DFT results

Formula & Symmetry & Functional & Result \\
\hline
monoclinic strontium zirconium oxide (SrZrO3) & P21/m & DFT-r2SCAN & mean distance from Zr to its 5 nearest neighbours 2.059 Å \\
orthorhombic Ba7F23Mn8O10V2 & Cmmm & r2SCAN+U & nearest neighbours (V–O) 1.69 Å; nearest neighbours (Mn–O) 1.90 Å; nearest neighbours (Mn–F) 2.00 Å; nearest neighbours (Ba–F) 2.61 Å \\